DFT results

Y3TaN4 [Cmmm] / DFT (r2SCAN) / CIELAB lightness L* 65 / CIE a* 36 / CIE b* 40 / chroma (C*_ab) 54